{"compound": "orthorhombic PtV2Te3", "space_group": "Pmmn", "method": "r2SCAN+rVV10", "conventional cell volume [Å³]": 315.2, "number of atoms in the cell": 12}
{"compound": "monoclinic LaInTeSe", "space_group": "Pm", "method": "DFT (r2SCAN)", "unit cell volume (Z = 3) [Å³]": 352.3}
{"compound": "rhombohedral BaMgAg2", "space_group": "R-3m", "method": "HSE12s", "unit-cell volume (hexagonal axes) [Å³]": 355.7, "number of formula units Z": 3, "volume per atom [Å³]": 29.64}
{"compound": "monoclinic Ta2Se3", "space_group": "P21/m", "method": "hybrid DFT (HSE06)", "conventional cell volume (Z = 2) [Å³]": 199.6, "volume per atom [Å³]": 19.96}
{"compound": "SbAs", "space_group": "R3m", "method": "OFR2", "unit-cell volume (hexagonal axes, Z = 3) [Å³]": 152.0}
{"compound": "monoclinic CsCu6F18", "space_group": "P2/m", "method": "r2SCAN+U", "cell volume [Å³]": 344.0, "number of atoms in the cell": 25}
{"compound": "trigonal Zr4S5Se2Te", "space_group": "P3m1", "method": "r2SCAN+D3(BJ)", "unit cell volume [Å³]": 291.3, "number of formula units Z": 1}
{"compound": "orthorhombic LaAg5In2", "space_group": "Pnma", "method": "DFT (r2SCAN)", "volume of the conventional unit cell (32 atoms) [Å³]": 701.8}
{"compound": "orthorhombic PbSO", "space_group": "P21212", "method": "DFT-LDA", "volume of the conventional unit cell [Å³]": 239.5, "number of formula units Z": 4, "volume per atom [Å³]": 19.95}
{"compound": "Cd5S3Se2", "space_group": "R3m", "method": "DFT (PBEsol)", "cell volume V (hexagonal axes) [Å³]": 784.1, "number of formula units Z": 3}
{"compound": "CaF2", "space_group": "Fm-3m", "method": "PET-OMat-S (machine-learned potential)", "unit cell volume [Å³]": 167.9, "number of atoms in the cell": 12}
{"compound": "trigonal lutetium trifluoride (LuF3)", "space_group": "P-3m1", "method": "DFT (PBEsol)", "volume of the conventional unit cell [Å³]": 55.31, "number of formula units Z": 1}